Calculated properties

compound & space group & theory & result \\
\hline
Mn$_3$Ni$_8$Ga$_5$ & Pm$\bar{3}$m & r2SCAN meta-GGA & volume of the conventional unit cell (16 atoms) 191.8 Å³; volume per atom 11.99 Å³ \\
A15 V$_3$Ge & Pm$\bar{3}$n & MACE-MPA-0 (machine-learned potential) & unit cell volume 105.2 Å³; number of atoms in the cell 8 \\
Co$_2$ZrSi$_2$ & I4/mmm & DFT (PBEsol) & cell volume 131.5 Å³; number of atoms in the cell 10 \\
GaBAs$_2$ & P$\bar{4}$m2 & DFT-LDA & volume of the conventional unit cell 70.00 Å³; number of atoms in the cell 4 \\
LaFeSiN & P4/nmm & r2SCAN meta-GGA & volume of the conventional unit cell (8 atoms) 124.5 Å³ \\
SnBr$_2$I$_2$ & C2/c & SevenNet-0+D3(BJ) (machine-learned potential) & volume of the unit cell (Z = 4) 796.7 Å³ \\
rhombohedral gadolinium oxyfluoride & - & SevenNet-l3i5 (machine-learned potential) & volume of the conventional unit cell (hexagonal axes, 18 atoms) 254.8 Å³ \\
K$_2$CaSiO$_4$ & I$\bar{4}$2m & r2SCAN meta-GGA & cell volume V (Z = 2) 260.2 Å³ \\